r2SCAN+SOC gives HgZn3O4 [#31] (remark: The undoped crystal's own electrons and holes change the coefficient by 10 μV/K or more up to 10¹⁹ per cm³ at 300 K, up to 10²⁰ at 600 K and up to 10²⁰ at 900 K, and the second set's often at heavier doping and lower temperature too. Those values, of which some even have their sign reversed, hang on the gap, and on giving electrons and holes the same relaxation time. r2SCAN usually makes a gap too narrow. HSE06 gives these bands a gap of 1.22 eV) a conductivity-to-relaxation-time ratio (undoped, a direction, 300 K) of 0.30 ×10¹⁸ per Ω m s, a conductivity-to-relaxation-time ratio (undoped, a direction, 600 K) of 1.4 ×10¹⁸ per Ω m s, a conductivity-to-relaxation-time ratio (undoped, a direction, 900 K) of 3.1 ×10¹⁸ per Ω m s, an intrinsic electrical conductivity in the b direction divided by the relaxation time at 300 K of 0.24 ×10¹⁸ per Ω m s, an intrinsic electrical conductivity in the b direction divided by the relaxation time at 600 K of 1.2 ×10¹⁸ per Ω m s and an intrinsic electrical conductivity in the b direction divided by the relaxation time at 900 K of 2.8 ×10¹⁸ per Ω m s. r2SCAN+SOC gives AgBiCr2O8 [I-4] (remark: The undoped crystal's own electrons and holes change the coefficient by 10 μV/K or more up to 10¹⁹ per cm³ at 900 K, and the second set's often at heavier doping and lower temperature too. Those values hang on the gap, and on giving electrons and holes the same relaxation time. r2SCAN usually makes a gap too narrow. HSE06 gives these bands a gap of 2.28 eV; The holes are so heavy that they may hop rather than move in bands, which the calculation assumes) an intrinsic σ/τ at 900 K of 0.0044 ×10¹⁸ per Ω m s. HSE06+SOC predicts that BaYAuTeSe2 [#63] has a conductivity-to-relaxation-time ratio (undoped, a direction, 900 K) of 0.0021 ×10¹⁸ per Ω m s, an intrinsic electrical conductivity in the b direction divided by the relaxation time at 900 K of 0.00020 ×10¹⁸ per Ω m s and a relaxation-time-normalized electrical conductivity of the undoped crystal parallel to the c axis at 900 K of 0.00090 ×10¹⁸ per Ω m s. r2SCAN+SOC predicts that CuAlTeSe [I212121] (remark: The undoped crystal's own electrons and holes change the coefficient by 10 μV/K or more up to 10¹⁸ per cm³ at 900 K, and the second set's often at heavier doping and lower temperature too. Those values hang on the gap, and on giving electrons and holes the same relaxation time. r2SCAN usually makes a gap too narrow. HSE06 gives these bands a gap of 1.70 eV) has an intrinsic σ/τ at 600 K of 7.8e-05 ×10¹⁸ per Ω m s and an intrinsic σ/τ at 900 K of 0.0059 ×10¹⁸ per Ω m s. HSE06+SOC gives RhAsSe [#198] an intrinsic σ/τ at 900 K of 0.0033 ×10¹⁸ per Ω m s. HSE06+SOC predicts that ZnSb2 [#14] has an undoped electrical conductivity over relaxation time along the best-conducting direction at 600 K of 0.0051 ×10¹⁸ per Ω m s, an undoped electrical conductivity over relaxation time along the best-conducting direction at 900 K of 0.14 ×10¹⁸ per Ω m s, an intrinsic conductivity per relaxation time σ/τ at 600 K along the second most conductive axis of 0.0015 ×10¹⁸ per Ω m s, an intrinsic conductivity per relaxation time σ/τ at 900 K along the second most conductive axis of 0.036 ×10¹⁸ per Ω m s, an intrinsic conductivity per relaxation time σ/τ at 600 K along the least conductive axis of 0.00052 ×10¹⁸ per Ω m s and an intrinsic conductivity per relaxation time σ/τ at 900 K along the least conductive axis of 0.013 ×10¹⁸ per Ω m s. r2SCAN+SOC predicts that SrYAgTe2S [Cmcm] (remark: The undoped crystal's own electrons and holes change the coefficient by 10 μV/K or more up to 10¹⁸ per cm³ at 900 K, and the second set's often at heavier doping and lower temperature too. Those values hang on the gap, and on giving electrons and holes the same relaxation time. r2SCAN usually makes a gap too narrow. HSE06 gives these bands a gap of 1.39 eV) has an intrinsic σ/τ at 600 K of 0.00012 ×10¹⁸ per Ω m s and an intrinsic σ/τ at 900 K of 0.0072 ×10¹⁸ per Ω m s. HSE06+SOC gives Ag2CuAsS4 [#82] a conductivity-to-relaxation-time ratio (undoped, a direction, 900 K) of 0.0020 ×10¹⁸ per Ω m s and a relaxation-time-normalized electrical conductivity of the undoped crystal parallel to the c axis at 900 K of 0.0019 ×10¹⁸ per Ω m s. r2SCAN+SOC gives Y4Te3Se2S2 [#12] an intrinsic σ/τ at 900 K of 0.0012 ×10¹⁸ per Ω m s. r2SCAN+SOC predicts that D022 TaAl3 [I4/mmm] (remark: The undoped crystal's own electrons and holes change the coefficient by 10 μV/K or more up to 10²¹ per cm³ at 300 K, up to 10²¹ at 600 K and up to 10²¹ at 900 K, and the second set's often at heavier doping and lower temperature too. Those values, of which some even have their sign reversed, hang on the overlap, and on giving electrons and holes the same relaxation time. HSE06 gives these bands no gap) has an intrinsic σ/τ at 300 K of 50 ×10¹⁸ per Ω m s, an intrinsic σ/τ at 600 K of 59 ×10¹⁸ per Ω m s and an intrinsic σ/τ at 900 K of 69 ×10¹⁸ per Ω m s. HSE06+SOC gives BeGeAsP [#24] an intrinsic σ/τ at 600 K of 1e-05 ×10¹⁸ per Ω m s and an intrinsic σ/τ at 900 K of 0.0018 ×10¹⁸ per Ω m s. HSE06+SOC predicts that Ba4Sn2O [#11] has an undoped electrical conductivity over relaxation time along the best-conducting direction at 300 K of 5.4 ×10¹⁸ per Ω m s, an undoped electrical conductivity over relaxation time along the best-conducting direction at 600 K of 12 ×10¹⁸ per Ω m s, an undoped electrical conductivity over relaxation time along the best-conducting direction at 900 K of 18 ×10¹⁸ per Ω m s, an intrinsic conductivity per relaxation time σ/τ at 300 K along the second most conductive axis of 4.3 ×10¹⁸ per Ω m s, an intrinsic conductivity per relaxation time σ/τ at 600 K along the second most conductive axis of 7.1 ×10¹⁸ per Ω m s and an intrinsic conductivity per relaxation time σ/τ at 900 K along the second most conductive axis of 9.9 ×10¹⁸ per Ω m s. HSE06+SOC predicts that Zr2NiRuBi2 [I-42d] has an intrinsic σ/τ at 600 K of 0.0081 ×10¹⁸ per Ω m s and an intrinsic σ/τ at 900 K of 0.14 ×10¹⁸ per Ω m s. HSE06+SOC predicts that scandium(III) selenide [#12] has an undoped electrical conductivity over relaxation time along the best-conducting direction at 600 K of 3.6e-05 ×10¹⁸ per Ω m s, an undoped electrical conductivity over relaxation time along the best-conducting direction at 900 K of 0.0039 ×10¹⁸ per Ω m s, an intrinsic conductivity per relaxation time σ/τ at 600 K along the second most conductive axis of 3.4e-05 ×10¹⁸ per Ω m s, an intrinsic conductivity per relaxation time σ/τ at 900 K along the second most conductive axis of 0.0037 ×10¹⁸ per Ω m s, an intrinsic conductivity per relaxation time σ/τ at 600 K along the least conductive axis of 2.9e-05 ×10¹⁸ per Ω m s and an intrinsic conductivity per relaxation time σ/τ at 900 K along the least conductive axis of 0.0033 ×10¹⁸ per Ω m s. r2SCAN+SOC gives rock-salt PrN [Fm-3m] (remark: The undoped crystal's own electrons and holes change the coefficient by 10 μV/K or more up to 10¹⁹ per cm³ at 300 K, up to 10²⁰ at 600 K and up to 10²⁰ at 900 K, and the second set's often at heavier doping and lower temperature too. Those values, of which some even have their sign reversed, hang on the gap, and on giving electrons and holes the same relaxation time. r2SCAN usually makes a gap too narrow. In the DFT code and without spin-orbit coupling, HSE06 gives these bands a gap of 0.54 eV) an intrinsic σ/τ at 300 K of 1.1 ×10¹⁸ per Ω m s, an intrinsic σ/τ at 600 K of 5.2 ×10¹⁸ per Ω m s and an intrinsic σ/τ at 900 K of 12 ×10¹⁸ per Ω m s. r2SCAN+SOC predicts that CdGa4Sb4S [#160] (remark: The undoped crystal's own electrons and holes change the coefficient by 10 μV/K or more up to 10¹⁸ per cm³ at 600 K and up to 10¹⁹ at 900 K, and the second set's often at heavier doping and lower temperature too. Those values, of which some even have their sign reversed, hang on the gap, and on giving electrons and holes the same relaxation time. r2SCAN usually makes a gap too narrow. HSE06 gives these bands a gap of 0.55 eV) has an intrinsic σ/τ at 300 K of 0.0077 ×10¹⁸ per Ω m s, an intrinsic σ/τ at 600 K of 0.16 ×10¹⁸ per Ω m s and an intrinsic σ/τ at 900 K of 0.56 ×10¹⁸ per Ω m s. r2SCAN+SOC predicts that Pb2PdBr6 [#14] (remark: The undoped crystal's own electrons and holes change the coefficient by 10 μV/K or more up to 10¹⁸ per cm³ at 900 K, and the second set's often at heavier doping and lower temperature too. Those values hang on the gap, and on giving electrons and holes the same relaxation time. r2SCAN usually makes a gap too narrow. HSE06 gives these bands a gap of 2.34 eV) has an undoped electrical conductivity over relaxation time along the best-conducting direction at 600 K of 4.8e-05 ×10¹⁸ per Ω m s, an undoped electrical conductivity over relaxation time along the best-conducting direction at 900 K of 0.0042 ×10¹⁸ per Ω m s, an intrinsic conductivity per relaxation time σ/τ at 600 K along the second most conductive axis of 3.5e-05 ×10¹⁸ per Ω m s, an intrinsic conductivity per relaxation time σ/τ at 900 K along the second most conductive axis of 0.0031 ×10¹⁸ per Ω m s, an intrinsic conductivity per relaxation time σ/τ at 600 K along the least conductive axis of 1.4e-05 ×10¹⁸ per Ω m s and an intrinsic conductivity per relaxation time σ/τ at 900 K along the least conductive axis of 0.0010 ×10¹⁸ per Ω m s. r2SCAN+SOC predicts that K2Pb2O3 [#199] has an intrinsic σ/τ at 900 K of 0.00058 ×10¹⁸ per Ω m s. HSE06+SOC gives BaMg5Sb4 [P-3m1] an intrinsic σ/τ at 600 K of 0.010 ×10¹⁸ per Ω m s and an intrinsic σ/τ at 900 K of 0.15 ×10¹⁸ per Ω m s. HSE06+SOC gives SrAg2SnSe4 [I222] a conductivity-to-relaxation-time ratio (undoped, a direction, 300 K) of 6.7e-06 ×10¹⁸ per Ω m s, a conductivity-to-relaxation-time ratio (undoped, a direction, 600 K) of 0.0080 ×10¹⁸ per Ω m s, a conductivity-to-relaxation-time ratio (undoped, a direction, 900 K) of 0.11 ×10¹⁸ per Ω m s, an intrinsic electrical conductivity in the b direction divided by the relaxation time at 300 K of 5.3e-06 ×10¹⁸ per Ω m s, an intrinsic electrical conductivity in the b direction divided by the relaxation time at 600 K of 0.0062 ×10¹⁸ per Ω m s and an intrinsic electrical conductivity in the b direction divided by the relaxation time at 900 K of 0.083 ×10¹⁸ per Ω m s. HSE06+SOC gives RhIn3 [#136] an intrinsic σ/τ at 300 K of 160 ×10¹⁸ per Ω m s, an intrinsic σ/τ at 600 K of 150 ×10¹⁸ per Ω m s and an intrinsic σ/τ at 900 K of 150 ×10¹⁸ per Ω m s. HSE06+SOC predicts that PdSnS [#29] has a relaxation-time-normalized electrical conductivity of the undoped crystal parallel to the c axis at 300 K of 0.0048 ×10¹⁸ per Ω m s, a relaxation-time-normalized electrical conductivity of the undoped crystal parallel to the c axis at 600 K of 0.40 ×10¹⁸ per Ω m s and a relaxation-time-normalized electrical conductivity of the undoped crystal parallel to the c axis at 900 K of 2.3 ×10¹⁸ per Ω m s. HSE06+SOC gives Ruddlesden–Popper Ba3Hf2S7 [#139] a conductivity-to-relaxation-time ratio (undoped, a direction, 900 K) of 0.0019 ×10¹⁸ per Ω m s and a relaxation-time-normalized electrical conductivity of the undoped crystal parallel to the c axis at 900 K of 0.00013 ×10¹⁸ per Ω m s. r2SCAN+SOC gives CdInSbSe [#160] (remark: The undoped crystal's own electrons and holes change the coefficient by 10 μV/K or more up to 10¹⁸ per cm³ at 300 K, up to 10¹⁹ at 600 K and up to 10²⁰ at 900 K, and the second set's often at heavier doping and lower temperature too. Those values, of which some even have their sign reversed, hang on the gap, and on giving electrons and holes the same relaxation time. r2SCAN usually makes a gap too narrow. HSE06 gives these bands a gap of 0.18 eV) a conductivity-to-relaxation-time ratio (undoped, a direction, 300 K) of 0.49 ×10¹⁸ per Ω m s, a conductivity-to-relaxation-time ratio (undoped, a direction, 600 K) of 1.4 ×10¹⁸ per Ω m s, a conductivity-to-relaxation-time ratio (undoped, a direction, 900 K) of 2.5 ×10¹⁸ per Ω m s, a relaxation-time-normalized electrical conductivity of the undoped crystal parallel to the c axis at 300 K of 0.20 ×10¹⁸ per Ω m s, a relaxation-time-normalized electrical conductivity of the undoped crystal parallel to the c axis at 600 K of 0.80 ×10¹⁸ per Ω m s and a relaxation-time-normalized electrical conductivity of the undoped crystal parallel to the c axis at 900 K of 1.7 ×10¹⁸ per Ω m s.